At the RPBE level, monoclinic KB₃O₅ in No. 14 shows a cell volume (108 atoms) of 1443 Å³.

At the MACE-MPA-0 (machine-learned potential) level, PbFCl-type BaHBr shows a cell volume (Z = 2) of 153.9 Å³.

At the MACE-MPA-0 (machine-learned potential) level, monoclinic Sc₂Au₆In in No. 12 shows a cell volume (18 atoms) of 343.3 Å³.

According to r2SCAN, NiB in P63/mmc has a cell volume (Z = 2) of 33.58 Å³ and a volume per atom of 8.396 Å³.

According to MS-PBEl, HfRu2Sb2 in I4/mmm has a cell volume (Z = 2) of 196.4 Å³.

At the PBE level, tetragonal Ta₃Rh₅B₂ in No. 127 shows a cell volume of 272.2 Å³ and a number of atoms in the cell of 20.

At the PET-OMat-S (machine-learned potential) level, tetragonal Li₃BiO₄ in No. 121 shows a cell volume of 199.8 Å³, a number of atoms in the cell of 16 and a volume per atom of 12.48 Å³.

At the r2SCAN+rVV10+SOC level, rhombohedral TlAsF₆ in No. 148 shows a cell volume (hexagonal axes) of 345.7 Å³ and a number of atoms in the cell of 24.

At the r2SCAN-L level, orthorhombic Cd₃S₂Te in No. 71 shows a cell volume (12 atoms) of 277.0 Å³.

At the HSE06 level, orthorhombic ordered LaNi₄Si₀.₅Ge₀.₅ in No. 71 shows a cell volume of 343.7 Å³ and a number of atoms in the cell of 24.

At the PBEsol level, hexagonal ordered HgW₀.₅Mo₀.₅N₂ in No. 187 shows a cell volume (8 atoms) of 100.3 Å³.

According to rMS-RPBEl, tetragonal NbCoSi in No. 129 has a cell volume of 80.16 Å³ and a number of formula units Z of 2.

According to PBEsol, Al4BSb5 in R3m has a cell volume (hexagonal axes) of 808.1 Å³ and a number of atoms in the cell of 30.

According to BLYP, cubic InNiBi in No. 216 has a cell volume of 284.4 Å³, a number of atoms in the cell of 12 and a volume per atom of 23.70 Å³.

At the PBE+SOC level, diamond (C) shows a cell volume of 46.45 Å³ and a number of atoms in the cell of 8.

According to HSE06, LiNbO3-type FeScO₃ has a cell volume (hexagonal axes, Z = 6) of 324.6 Å³.

At the r2SCAN+SOC level, rhombohedral Ga₄AlP₃Sb₂ in No. 160 shows a cell volume (hexagonal axes) of 707.2 Å³, a number of formula units Z of 3 and a volume per atom of 23.57 Å³.

At the r2SCAN level, cubic La₂MgAl in No. 225 shows a cell volume (16 atoms) of 467.8 Å³.

At the HSE06 level, LaSnO in P4/nmm shows a cell volume (Z = 2) of 139.8 Å³.

At the r2SCAN+D3(BJ) level, trigonal ordered In₀.₆₂₅Ga₀.₃₇₅S in No. 156 shows a cell volume (16 atoms) of 392.2 Å³.

At the PET-OMAD-S (machine-learned potential) level, tetragonal ZrAl₂Ga in No. 139 shows a cell volume (8 atoms) of 137.7 Å³.

At the r2SCAN level, cubic BeAlB in No. 216 shows a cell volume of 121.2 Å³ and a number of formula units Z of 4.

According to rSCAN, cubic BaSrCrNbO₆ in No. 216 (remark: not the ground state) has a cell volume (Z = 4) of 505.7 Å³.

According to r2SCAN, cubic PrRh₃B in No. 221 has a cell volume (Z = 1) of 76.55 Å³.